Calculated properties

At the r2SCAN meta-GGA level, aluminum at an interstitial site in Pd$_5$Si (C2/m, No. 12) shows a voltage for inserting one aluminum atom of 0.38 V, a change in cell volume induced by one extra aluminum atom of 32.6 Å³ and a change in the cell's net magnetic moment due to a single aluminum interstitial of 0.00 Bohr magnetons.